Computed values

BaGd2CoO5 (Immm) / r²SCAN+U / average partial charge on barium by Bader partitioning 1.55 e / average partial charge on gadolinium by Bader partitioning 2.08 e / average partial charge on cobalt by Bader partitioning 1.31 e / average partial charge on oxygen by Bader partitioning -1.41 e